Calculations on tetragonal Sr-Ca-Ga compound SrCa₂Ga₃ (P4/mmm) with PET-OMAD-S (machine-learned potential) yield a cell volume V (6 atoms) of 150.1 Å³ and a volume per atom of 25.01 Å³.

With DFT (r2SCAN), we obtain for monoclinic Ba₉La₂Ti₁₂O₃₆ (barium lanthanum titanium oxide) (Cm) a conventional cell volume (Z = 2) of 1521 Å³.

Calculations on hexagonal Mo₃C₂ (molybdenum carbide) (P6₃/mmc) with DFT (PBEsol) yield a unit cell volume of 118.9 Å³, a number of atoms in the cell of 10 and a volume per atom of 11.89 Å³.

Calculations on orthorhombic Ta₃MoWC₅ (tantalum molybdenum tungsten carbide) (Imm2) with DFT (PBEsol) yield a cell volume V of 213.4 Å³ and a number of formula units Z of 2.

With rMS-RPBEl, we obtain for trigonal W₅TaN₆ (tungsten tantalum nitride) (P3m1) a cell volume V of 143.2 Å³, a number of atoms in the cell of 12 and a volume per atom of 11.93 Å³.

Calculations on MoWO6 (P4mm) with PET-OMAD-S (machine-learned potential) yield a volume of the unit cell (8 atoms) of 111.5 Å³.

With DFT (r2SCAN), we obtain for trigonal Zr₄CNS₂ (P3̄m1) a cell volume of 122.0 Å³ and a number of formula units Z of 1.

Calculations on B2 TiOs (Pm-3m) with HSEsol yield a cell volume of 28.42 Å³ and a number of formula units Z of 1.